DFT results

Si6Ge5C (Cm)
functional: SevenNet-0 (machine-learned potential)
unit cell volume: 467.5 Å³
number of formula units Z: 2
volume per atom: 19.48 Å³

ZnGaAlS4 (I-4)
functional: HISS
unit cell volume (Z = 2): 291.3 Å³

CaVH4 (P4/mmm)
functional: r²SCAN
unit cell volume (6 atoms): 55.50 Å³

TaC (P63/mmc)
functional: revPBE
unit cell volume: 53.28 Å³
number of formula units Z: 2

C5H8O5 (C2)
functional: r2SCAN+rVV10
unit-cell volume: 623.5 Å³
number of atoms in the cell: 72
volume per atom: 8.660 Å³

Na3YBi2 (P-3m1)
functional: r2SCAN+rVV10
cell volume V (6 atoms): 164.9 Å³

In6BiSb2Se3 (C2/m)
functional: GGA-PBEsol
volume of the unit cell: 631.2 Å³
number of formula units Z: 2

Ti12Mo4N15 (I4/mmm)
functional: r²SCAN
cell volume V (Z = 2): 607.0 Å³
volume per atom: 9.790 Å³

La2TaNbS8 (C2)
functional: PET-MAD-S 1.6 (machine-learned potential)
cell volume: 565.6 Å³
number of formula units Z: 2

Sr2NbSnO6 (I4/m)
functional: MACE-MPA-0 (machine-learned potential)
conventional cell volume (20 atoms): 275.0 Å³
volume per atom: 13.75 Å³

CaAg2VO4 (P-1)
functional: r2SCAN+U
volume of the unit cell (80 atoms): 1167 Å³
volume per atom: 14.59 Å³

Ag2CuSn (P4/mmm)
functional: r²SCAN
unit cell volume (4 atoms): 69.21 Å³

LiLuO2 (I41/amd)
functional: r²SCAN
unit cell volume: 190.6 Å³
number of atoms in the cell: 16

BiMg2VO6 (Cmcm)
functional: r²SCAN
volume of the conventional unit cell: 528.8 Å³
number of formula units Z: 4

GaPS2Se2 (P1)
functional: r²SCAN
volume of the conventional unit cell (Z = 1): 149.2 Å³

ordered W0.75Mo0.25Se2 (P-6m2)
functional: rev-vdW-DF2
volume of the conventional unit cell: 252.8 Å³
number of atoms in the cell: 12

YCoGa5 (P4/mmm)
functional: LDA
conventional cell volume: 113.2 Å³
number of formula units Z: 1

C18H10Cl2N2O4 (P21/c)
functional: rVV10
volume of the unit cell (Z = 2): 726.6 Å³

SnGe2S6 (C2)
functional: GGA-PBE
cell volume: 464.8 Å³
number of formula units Z: 2

Hf4CB (I41md)
functional: MS0
unit-cell volume (Z = 4): 405.0 Å³

Cd6Te3SSe2 (Cm)
functional: SevenNet-l3i5 (machine-learned potential)
unit-cell volume: 776.7 Å³
number of atoms in the cell: 24

Ta2Ir (I4/mcm)
functional: PET-OMat-S (machine-learned potential)
unit cell volume: 211.8 Å³
number of formula units Z: 4

Ti3Te (P63/mmc)
functional: OFR2
unit-cell volume (Z = 2): 138.0 Å³
volume per atom: 17.25 Å³

Ti3TaMoAl (I4/mmm)
functional: r²SCAN
cell volume V: 396.4 Å³
number of atoms in the cell: 24
volume per atom: 16.52 Å³